Computed values

Ba2Lu2CuAgS6 (Amm2) by HSE06 (remark: doubtful: it includes the strain energy of another functional's geometry) -> BaLuCuS3–BaLuAgS3 mixing energy (Cmcm endmembers as reference) 1.138 meV atom⁻¹